Computed values

Within r2SCAN shifted to the HSE06 gap, VNpBaO6 [P312] is found to have a n(E ⊥ c) at 589 nm of 2.46 and a refractive index n in the crystallographic c direction at λ = 589 nm of 1.99.

RbNdTe4 [P4/nbm] was studied in r2SCAN+rVV10, where its electron effective mass for density of states calculations equals 2.3 m_0, its effective conduction band density of states (300 K) equals 8.5e+19 cm⁻³, its spacing of the two lowest CBs equals 0.21 eV, its hole eff. mass equals 0.40 m_0, its mdh* equals 0.86 m_0 and its effective density of states in the valence band at room temperature equals 2e+19 cm⁻³.

SrSi7P10 [P1] was studied in r2SCAN, where its longitudinal e_max equals 0.52 C/m2, its maximum longitudinal piezoelectric coefficient d33* equals 5.9 pC/N, its largest shear piezoelectric strain coefficient equals 14.9 pC/N, its magnitude of the piezoelectric charge constant under hydrostatic pressure equals 2.1 pC/N, its maximum g33 over all directions equals 40.4 mV m/N and its largest electromechanical coupling k_t² equals 1.4 %.

Within r2SCAN, ordered Hg0.2Cd0.8S [R3m] is found to have a V/N of 25.5 Å³ per atom.

Within r2SCAN+rVV10, FeCu3Tl2Te4 [C222] is found to have a CBM effective mass of 0.57 m_0.

Within r2SCAN+rVV10, Fm-3m SrF2(111) on graphene (remark: an idealized interface; this method failed its lab check) is found to have a static (relaxed-ion) inverse interfacial capacitance of 6.2 m²/F and an extra SiO₂-equivalent thickness with electronic and lattice screening of 2.1 Å.

Within r2SCAN, CrCa2O4 [I4/mmm] is found to have a lowest Γ-point phonon frequency excluding acoustic modes (imaginary reported as negative) of 149.9 1/cm.

Within HSE06, Cu substituting for Pd in K2PdF3Cl [Amm2] (1 in 4) is found to have a calculated maximum gap around the Fermi energy of 3.602 eV, a calculated E_LUMO − E_HOMO of 3.602 eV, a net spin magnetization integrated over the cell of 1 Bohr magnetons and a highest spin magnetic moment among all atomic sites of 0.761 Bohr magnetons.

Within HSE06, Hf6Ag7F31 [R-3] is found to have a calculated VBM–CBM gap of 4.83 eV.

CdTlKGeTe4 [I222] was studied in r2SCAN+rVV10, where its b-axis electron effective mass equals 0.39 m_0, its conduction-band effective mass along a equals 0.55 m_0 and its electron effective mass me* along the c direction equals 0.83 m_0.

Within HSE06, Zn4PbSiTeO10 [Pnma] is found to have a calculated minimum direct band gap of 4.10 eV, a calculated band gap with SOC of 4.06 eV and a calculated Eg^dir (with SOC) of 4.06 eV.

Within r2SCAN, Mg18Sr5Si13 [P-62m] is found to have a Drude plasma energy ħΩ_p of 1.23 eV, a square root of the mean-square Fermi velocity of 4.54 ×10⁵ m/s, a ρλ of 153 ×10⁻¹⁶ Ω m², a minimum unscreened plasma frequency of 0.45 eV, a largest principal value of ωp of 2.03 eV and a figure of merit ρλ along the optimal transport axis of 58.3 ×10⁻¹⁶ Ω m².